First-principles data

C2CuSnZr4 [P-6m2, hexagonal]
functional: DFT-r2SCAN
total magnetic moment per formula unit: 0.00 μB

CoCu2MnTe4 [P-42m, tetragonal]
functional: BEEF-vdW
net moment per formula unit: 0.00 μB

N4Y3Zr [Cmmm, orthorhombic]
functional: r²SCAN+rVV10
total magnetic moment per formula unit: 0.00 μB

FeNb6Rh [Pm-3, cubic]
functional: r²SCAN+rVV10
net moment: 0.00 μB per formula unit